Calculated properties

Cu2AuF8 (P-1) / r²SCAN+rVV10 / constant-volume heat capacity (Cv, 50 K) 51 J/(mol K) / constant-volume heat capacity (Cv, 100 K) 114 J/(mol K) / constant-volume heat capacity (Cv, 200 K) 195 J/(mol K) / constant-volume heat capacity (Cv, 298 K) 230 J/(mol K) / constant-volume heat capacity (Cv, 600 K) 262 J/(mol K) / constant-volume heat capacity (Cv, 1000 K) 270 J/(mol K)